RhPt6Au in P4/mmm; WC; density of states within about 0.4 eV of the Fermi level: 1.494 states/eV per atom
CrGaAl2 in I4/mmm, Cr_Ga⁰, simulation box of 32 atoms; PBEsol; density of states within about 0.4 eV of the Fermi level: 0.489 states/eV per atom; spin polarisation near the Fermi level: 8.28 %; net spin moment of the cell: 2.608 μB; largest spin moment on one atom: 2.240 μB
CsCl-type VRu, Fe_V, on 1 of 16 sublattice sites; PBEsol; density of states within about 0.4 eV of the Fermi level: 1.375 states/eV per atom; spin polarisation near the Fermi level: -8.68 %; net spin moment of the cell: 2.306 μB; largest spin moment on one atom: 2.698 μB
TiTa3V2N6 in R32, cell parameters taken from TiTa3Nb2N6; r2SCAN+SOC; density of states within about 0.4 eV of the Fermi level: 0.365 states/eV per atom
ordered Mo0.5W0.5Cr2 in Pmma, superlattice period 2 + 2; SCAN; density of states within about 0.4 eV of the Fermi level: 1.198 states/eV per atom
1T-tantalum diselenide; HSEsol; density of states within about 0.4 eV of the Fermi level: 0.406 states/eV per atom
La4AgSe7 in C2/m; WC; density of states within about 0.4 eV of the Fermi level: 0.098 states/eV per atom
Y5Si3 in I4/mcm; r2SCAN+D3(BJ); density of states within about 0.4 eV of the Fermi level: 0.984 states/eV per atom
TiVNb2O8 in Immm; r2SCAN; density of states within about 0.4 eV of the Fermi level: 0.347 states/eV per atom; spin polarisation near the Fermi level: 61.23 %; highest zone-centre vibration of the computed cell: 716.5 cm⁻¹; largest spin moment on one atom: 1.791 μB
SrSnS2F in P4/nmm, V_Sr⁰, simulation box of 40 atoms; r2SCAN+SOC (remark: doubtful); density of states within about 0.4 eV of the Fermi level: 0.254 states/eV per atom
Au2AgIn2Sn in P-4m2; r2SCAN+SOC (remark: doubtful); density of states within about 0.4 eV of the Fermi level: 0.384 states/eV per atom
Sr3Ga8 in P-1; HSE06; density of states within about 0.4 eV of the Fermi level: 0.310 states/eV per atom
AlB5P5As in Pm; LDA; density of states within about 0.4 eV of the Fermi level: 0.094 states/eV per atom
C4N5S3 in P-1, at 4 GPa; LDA; density of states within about 0.4 eV of the Fermi level: 0.149 states/eV per atom
CoNi14Cu in Amm2, V_Ni⁰ (site 2 of 7), simulation box of 48 atoms; r2SCAN; density of states within about 0.4 eV of the Fermi level: 1.149 states/eV per atom; spin polarisation near the Fermi level: -73.74 %; net spin moment of the cell: 34.65 μB; largest spin moment on one atom: 2.052 μB
Fe7Pt3Ni2 in P2/m; LDA; density of states within about 0.4 eV of the Fermi level: 1.028 states/eV per atom; spin polarisation near the Fermi level: -30.93 %; largest spin moment on one atom: 2.671 μB
Pd3NiZn2 in Cmmm; HISS; density of states within about 0.4 eV of the Fermi level: 0.214 states/eV per atom; spin polarisation near the Fermi level: -0.02 %; largest spin moment on one atom: 1.008 μB
LaTa2Ru3 in P4/mmm; BEEF-vdW; density of states within about 0.4 eV of the Fermi level: 0.650 states/eV per atom
LaPd2As2 in Fmmm; LDA; density of states within about 0.4 eV of the Fermi level: 0.348 states/eV per atom
TaSn2S4Se2 in C2/m, neutral S vacancy (next to 1 Sn and 2 Ta), 27-atom cell; rVV10; density of states within about 0.4 eV of the Fermi level: 0.350 states/eV per atom
Zr3InN2 in P6_3/mmc, at 12 GPa; PBEsol; density of states within about 0.4 eV of the Fermi level: 0.467 states/eV per atom
YGaGe in P3m1, Ga_Ge⁰, simulation box of 24 atoms; r2SCAN-L; density of states within about 0.4 eV of the Fermi level: 0.203 states/eV per atom
PdAg2Au2 in Pmmm, superlattice period 1 + 1; r2SCAN+rVV10; density of states within about 0.4 eV of the Fermi level: 0.293 states/eV per atom
Cd3SnSe4 in P4/mmm, neutral Sn-on-Cd antisite (site 2 of 2), 32-atom cell; PBEsol; density of states within about 0.4 eV of the Fermi level: 0.183 states/eV per atom